Calculated properties

DFT (r2SCAN) predicts that Hg2Co (P4/mmm) has a total spin moment of 0.00 μB per formula unit.

r2SCAN+rVV10 predicts that Ba9Sb2Te6 (P-31m) has a magnetic moment per formula unit of 0.00 μB.

PBE+U gives EuLu2O4 (Pnma) (remark: other calculations of this phase find no net moment) a total spin moment of 7.0 μB per formula unit.

DFT (r2SCAN) gives Sc2Nb5C5 (P-1) a net magnetic moment of 0.00 μB per formula unit.

r2SCAN+U+rVV10 gives KPb2MnBr8 (P2/m) a total magnetic moment per formula unit of 0.00 μB.

r2SCAN+rVV10 predicts that Fe2KF6 (P-31m) has a net magnetic moment of 9.0 μB per formula unit.

DFT (r2SCAN) predicts that L12 Ir3V has a total magnetic moment per formula unit of 0.00 μB.

DFT (PBEsol) gives CuSrO6I (P312) (remark: other calculations of this phase find no net moment) a net moment per formula unit of 2.00 μB.

DFT (PBEsol) gives Fe2OSe (P4/mmm) (remark: not the ground state) a net moment of 6.21 μB/formula unit.

DFT (r2SCAN) gives Ta3TeSe5 (P3m1) a total magnetic moment per formula unit of 0.00 μB.

DFT (r2SCAN) predicts that AlCaLi (Imma) has a total spin moment of 0.00 μB per formula unit.

revPBE predicts that magnetite (Fe3O4) (Fd-3m) has a total spin moment per formula unit of 4.00 μB.